First-principles data

HSE06+D3 gives C6H6Se4 (P21) (at 0.5 GPa) a distance from H to its farthest first-shell neighbor of 1.097 Å and a volumetric change of -5.242 %.